| Compound | Symmetry | Functional | E above hull [meV/atom] | Cohesion energy [eV per atom] | Total DOS at the Fermi energy [per eV per atom] | Unrenormalised electronic heat capacity coefficient [mJ/(mol K²)] | Density [g cm⁻³] | DFT+SOC formation energy [eV per atom] |
|---|---|---|---|---|---|---|---|---|
| Ba₄LaBi₃O₁₂ | Im3̄m, cubic | r2SCAN meta-GGA | 68 | 4.88 | 0.18 | 8.4 | 7.33 | -2.158 |